DFT results

Calculations on RbK2LiCl4 (Cmcm) with HSE06 yield a theoretical band gap of 6.4 eV. Calculations on SrAl$_{2}$S$_{2}$Se$_{2}$ (Cccm) with MVS yield a theoretical band gap of 4.3 eV. Calculations on MgLu$_{2}$GeO$_{6}$ (R3) (+2.4% biaxial strain in the (0001) plane, other dimensions held) with r2SCAN yield a theoretical band gap of 4.4 eV. With HSE06, we obtain for Sr2CoTaO6 (Fm-3m) a theoretical band gap of 4.0 eV. Calculations on TiNb2VN4 (Pmm2) with HSE06 yield a theoretical band gap of 0.0 eV. With HSE06, we obtain for Mg$_{6}$HfS$_{8}$ (Fm$\bar{3}$m) a theoretical band gap of 3.4 eV. With DD-r2SCANH, we obtain for BeCd$_{3}$S$_{2}$Se$_{2}$ (R3m) a theoretical band gap of 2.3 eV. With vdW-DF3-opt1, we obtain for CuInSn (P4$_{2}$/mmc) a theoretical band gap of 0.0 eV. With vdW-DF3-opt2, we obtain for η-AuSn$_{4}$ (Ccce) (+5.4% shear strain between [001] and [100]) a theoretical band gap of 0.0 eV. With r2SCAN, we obtain for Ge3Si4C3 (R3m) (+3% uniaxial strain along [11-20]) a theoretical band gap of 0.0 eV. Calculations on Cs$_{4}$Ga$_{2}$Se$_{5}$ (P$\bar{1}$) with HSE06 yield a theoretical band gap of 3.2 eV. With HSE06, we obtain for Ti$_{3}$W$_{2}$Al (P4/mmm) a theoretical band gap of 0.0 eV. With HSE06, we obtain for SrZr(AsO$_{4}$)$_{2}$ (C2/m) a theoretical band gap of 5.4 eV. With WC, we obtain for Y3RhAgPdGa3 (P-6) (-1.5% uniaxial strain along [11-20]) a theoretical band gap of 0.0 eV. With HISS, we obtain for Hf$_{3}$TiMn$_{3}$Ir (Pmmm) a theoretical band gap of 0.0 eV. Calculations on Au$_{8}$ZnAl$_{2}$ (P$\bar{1}$) with HSE06 yield a theoretical band gap of 0.0 eV.